| Formula | Space group | Theory | Result |
|---|---|---|---|
| MgFe2Cr3O8 | R3m | r²SCAN+U | unit-cell volume (hexagonal axes, Z = 3) 444.4 Å³; volume per atom 10.58 Å³ |
| rutile HfO₂ | - | r²SCAN0 | unit-cell volume 74.64 Å³; number of formula units Z 2 |
| AuCuSb | F-43m | MS-B86bl | unit-cell volume (Z = 4) 242.0 Å³ |
| UTl3 | Pm-3m | DFT (r2SCAN) | unit-cell volume (4 atoms) 107.7 Å³ |
| ZrRuH3 | Pm-3m | r²SCAN+rVV10 | unit-cell volume 43.50 Å³; number of formula units Z 1 |
| barium platinum tin germanide (BaPtSnGe₂) | #107 | PET-MAD-S 1.6 (machine-learned potential) | unit-cell volume 235.6 Å³; number of atoms in the cell 10; volume per atom 23.56 Å³ |
| tantalum vanadium oxide (TaVO₅) | #6 | MACE-MPA-0 (machine-learned potential) | unit-cell volume 92.46 Å³; number of atoms in the cell 7 |
| CsYSn4S10 | P-1 | r²SCAN+rVV10 | unit-cell volume 871.4 Å³; number of atoms in the cell 32; volume per atom 27.23 Å³ |
| zirconium platinum selenide (ZrPt₂Se₆) | #12 | PET-MAD-S 1.6+D3(BJ) (machine-learned potential) | unit-cell volume (Z = 2) 403.7 Å³; volume per atom 22.43 Å³ |
| Ta₅NbC₃Se₆ | #8 | r²SCAN+D3(BJ)-ATM | unit-cell volume 525.7 Å³; number of formula units Z 2; volume per atom 17.52 Å³ |
| barium palladium hafnium oxide (Ba₄Pd₂HfO₈) | #71 | hybrid DFT (HSE06) | unit-cell volume (30 atoms) 488.4 Å³ |
| intermetallic CsBaGaBi₂ | #46 | r²SCAN+rVV10 | unit-cell volume 818.4 Å³; number of atoms in the cell 20 |